Crystal & Space group & Method & Remark & Magnetic moment per formula unit [μB] \\
\hline
Mn2SSe2 & R-3m & LDA & - & 7.12 \\
MgAl$_3$O & P4/mmm & r²SCAN & - & 0.00 \\
Ca$_2$CuFeO$_3$Se & P4/nmm & r²SCAN & - & 0.00 \\
Sn$_4$Se$_3$Cl$_2$ & P$\bar{3}$m1 & r²SCAN+rVV10 & - & 0.00 \\
antiperovskite Ca3SnO & Pm-3m & GGA-PBE & - & 0.00 \\
Ba$_2$ReF$_8$ & C2/m & r²SCAN & - & 0.00 \\
CuAuSn & I4/mmm & r²SCAN & - & 0.00 \\
CaZnVO$_4$ & Imma & GGA-PBEsol & another spin order may be lower & 1.00 \\
MnPd$_4$ & I4/m & vdW-DF-C09 & not the ground state & 4.75 \\
NbSbO5 & P-1 & r²SCAN & - & 0.00 \\
MgNiO2 & Fd-3m & r²SCAN+U & - & 2.0 \\
MgCoAlGeO$_6$ & R$\bar{3}$ & r²SCAN & - & 0.00 \\